Ga3RhBa4 (space group Pmm2) / r2SCAN meta-GGA / unscreened free-electron (Drude) plasma energy: 2.07 eV / minimum Drude plasma frequency over polarization directions: 1.36 eV / lowest bulk plasmon energy: 9.08 eV / solar absorptance of an opaque sample: 49 % / luminous transmittance T_lum for a 10 nm thin film: 32 % / width of the hyperbolic region: 0.00 eV
Zn3NiHf2 (space group Pmm2) / r2SCAN meta-GGA / principal component of the electric field gradient at the nickel site: 5.09 ×10²¹ V/m² / Ni quadrupolar asymmetry parameter η_Q: 0.06 / Ni quadrupolar coupling constant C_Q (absolute value): 19.9 MHz / max. NQR freq. (Ni): 9.98 MHz
Sr2SbI (space group R-3m) / r2SCAN meta-GGA / E_f: -1.6 eV per atom
La4Ca3Si4S5 (space group R-3m) / r2SCAN meta-GGA / G-modulus: 40 GPa / modulus of elasticity in tension: 100 GPa